Simulation summary

r2SCAN predicts that NaMgAs (space group P4/nmm) has a rms displacement along one axis at 298 K (Na) of 0.177 Å, a rms displacement along one axis at 298 K (Mg) of 0.104 Å and a rms displacement along one axis at 298 K (As) of 0.099 Å.
r²SCAN+U gives orthorhombic manganese sulphate (space group Pmn2₁, #31) a rms displacement along one axis at 298 K (Mn) of 0.100 Å, a rms displacement along one axis at 298 K (S) of 0.083 Å and a rms displacement along one axis at 298 K (O) of 0.107 Å.
r²SCAN+U predicts that monoclinic FeAsO4 (space group P21/c) has a rms displacement along one axis at 298 K (Fe) of 0.077 Å, a rms displacement along one axis at 298 K (As) of 0.072 Å and a rms displacement along one axis at 298 K (O) of 0.102 Å.
r2SCAN gives Mn2As (space group P4/nmm) a rms displacement along one axis at 298 K (Mn) of 0.099 Å and a rms displacement along one axis at 298 K (As) of 0.085 Å.
r2SCAN gives rhombohedral TiZnY₂O₆ (space group R3, #146) a rms displacement along one axis at 298 K (Y) of 0.074 Å, a rms displacement along one axis at 298 K (Zn) of 0.082 Å, a rms displacement along one axis at 298 K (Ti) of 0.067 Å and a rms displacement along one axis at 298 K (O) of 0.082 Å.
r²SCAN+U predicts that triclinic Ni₉O₁₀ (space group P1̄, #2) has a rms displacement along one axis at 298 K (Ni) of 0.060 Å and a rms displacement along one axis at 298 K (O) of 0.069 Å.
r²SCAN+rVV10 gives hexagonal molybdenum sulfoselenide (space group P6̄m2, #187) a rms displacement along one axis at 298 K (Mo) of 0.066 Å, a rms displacement along one axis at 298 K (Se) of 0.074 Å and a rms displacement along one axis at 298 K (S) of 0.077 Å.
r²SCAN+U predicts that monoclinic MnZnF₄ (space group P2₁/c, #14) has a rms displacement along one axis at 298 K (Zn) of 0.089 Å, a rms displacement along one axis at 298 K (Mn) of 0.094 Å and a rms displacement along one axis at 298 K (F) of 0.115 Å.
r²SCAN+rVV10 gives tetragonal AlAgGeTe₄ (space group I4̄, #82) a rms displacement along one axis at 298 K (Ag) of 0.150 Å, a rms displacement along one axis at 298 K (Al) of 0.124 Å, a rms displacement along one axis at 298 K (Ge) of 0.112 Å and a rms displacement along one axis at 298 K (Te) of 0.120 Å.
r2SCAN predicts that tetragonal GaPt₂Zr₂Sb (space group I4̄2d, #122) has a rms displacement along one axis at 298 K (Zr) of 0.063 Å, a rms displacement along one axis at 298 K (Pt) of 0.066 Å, a rms displacement along one axis at 298 K (Ga) of 0.076 Å and a rms displacement along one axis at 298 K (Sb) of 0.065 Å.
r2SCAN gives Be3(PO4)2·2H2O (space group C2/c) a rms displacement along one axis at 298 K (Be) of 0.087 Å, a rms displacement along one axis at 298 K (H) of 0.194 Å, a rms displacement along one axis at 298 K (P) of 0.071 Å and a rms displacement along one axis at 298 K (O) of 0.100 Å.
r2SCAN gives monoclinic AuZnF₆ (space group P2₁/c, #14) a rms displacement along one axis at 298 K (Zn) of 0.101 Å, a rms displacement along one axis at 298 K (Au) of 0.088 Å and a rms displacement along one axis at 298 K (F) of 0.129 Å.
r²SCAN+U gives monoclinic Mg₃MnO₈B₂ (space group C2/m, #12) a rms displacement along one axis at 298 K (Mg) of 0.071 Å, a rms displacement along one axis at 298 K (Mn) of 0.054 Å, a rms displacement along one axis at 298 K (B) of 0.064 Å and a rms displacement along one axis at 298 K (O) of 0.070 Å.
r²SCAN+U gives orthorhombic chromic phosphate (space group Imma, #74) a rms displacement along one axis at 298 K (Cr) of 0.058 Å, a rms displacement along one axis at 298 K (P) of 0.059 Å and a rms displacement along one axis at 298 K (O) of 0.076 Å.
r²SCAN+U gives monoclinic FeBi₃O₇ (space group P2₁, #4) a rms displacement along one axis at 298 K (Bi) of 0.082 Å, a rms displacement along one axis at 298 K (Fe) of 0.080 Å and a rms displacement along one axis at 298 K (O) of 0.100 Å.
r²SCAN+U predicts that farringtonite-type MgCo₂P₂O₈ has a rms displacement along one axis at 298 K (Mg) of 0.084 Å, a rms displacement along one axis at 298 K (Co) of 0.083 Å, a rms displacement along one axis at 298 K (P) of 0.071 Å and a rms displacement along one axis at 298 K (O) of 0.093 Å.
r2SCAN predicts that Sr2ZrSnO6 (space group P21/c) has a rms displacement along one axis at 298 K (Sr) of 0.085 Å, a rms displacement along one axis at 298 K (Zr) of 0.056 Å, a rms displacement along one axis at 298 K (Sn) of 0.052 Å and a rms displacement along one axis at 298 K (O) of 0.087 Å.
r2SCAN predicts that orthorhombic LaRbF₄ (space group Pnma, #62) has a rms displacement along one axis at 298 K (Rb) of 0.120 Å, a rms displacement along one axis at 298 K (La) of 0.081 Å and a rms displacement along one axis at 298 K (F) of 0.112 Å.
r2SCAN gives tetragonal Zr₂La₂O₅Se₂ (space group I4/mmm, #139) a rms displacement along one axis at 298 K (La) of 0.075 Å, a rms displacement along one axis at 298 K (Zr) of 0.064 Å, a rms displacement along one axis at 298 K (O) of 0.092 Å and a rms displacement along one axis at 298 K (Se) of 0.080 Å.
r²SCAN+U gives CuFeF6 (space group R-3) a rms displacement along one axis at 298 K (Cu) of 0.072 Å, a rms displacement along one axis at 298 K (Fe) of 0.074 Å and a rms displacement along one axis at 298 K (F) of 0.104 Å.
r2SCAN gives monoclinic MnMg₃S₄ (space group P2/c, #13) a rms displacement along one axis at 298 K (Mg) of 0.095 Å, a rms displacement along one axis at 298 K (Mn) of 0.101 Å and a rms displacement along one axis at 298 K (S) of 0.082 Å.
r2SCAN predicts that tetragonal Al₂CoMn (space group P4/mmm, #123) has a rms displacement along one axis at 298 K (Mn) of 0.066 Å, a rms displacement along one axis at 298 K (Co) of 0.064 Å and a rms displacement along one axis at 298 K (Al) of 0.067 Å.
r²SCAN+rVV10 predicts that cubic caesium hexachlorogermanate (space group Fm3̄m, #225) has a rms displacement along one axis at 298 K (Cs) of 0.152 Å, a rms displacement along one axis at 298 K (Ge) of 0.132 Å and a rms displacement along one axis at 298 K (Cl) of 0.150 Å.
r²SCAN+rVV10 gives orthorhombic GdSI (space group Pmmn, #59) a rms displacement along one axis at 298 K (Gd) of 0.110 Å, a rms displacement along one axis at 298 K (S) of 0.111 Å and a rms displacement along one axis at 298 K (I) of 0.173 Å.
r2SCAN predicts that orthorhombic Ti₄GeSi₇ (space group I2₁2₁2₁, #24) has a rms displacement along one axis at 298 K (Ti) of 0.056 Å, a rms displacement along one axis at 298 K (Ge) of 0.068 Å and a rms displacement along one axis at 298 K (Si) of 0.072 Å.
r²SCAN+rVV10 predicts that hexagonal AgNd₃SiSe₇ (space group P6₃, #173) has a rms displacement along one axis at 298 K (Ag) of 0.118 Å, a rms displacement along one axis at 298 K (Nd) of 0.090 Å, a rms displacement along one axis at 298 K (Si) of 0.087 Å and a rms displacement along one axis at 298 K (Se) of 0.091 Å.
r2SCAN predicts that orthorhombic ZnSbF₇ (space group Imma, #74) has a rms displacement along one axis at 298 K (Zn) of 0.123 Å, a rms displacement along one axis at 298 K (Sb) of 0.134 Å and a rms displacement along one axis at 298 K (F) of 0.179 Å.
r2SCAN gives Ca2TiSnSi2O10 (space group P-1) a rms displacement along one axis at 298 K (Ca) of 0.117 Å, a rms displacement along one axis at 298 K (Ti) of 0.065 Å, a rms displacement along one axis at 298 K (Sn) of 0.060 Å, a rms displacement along one axis at 298 K (Si) of 0.061 Å and a rms displacement along one axis at 298 K (O) of 0.081 Å.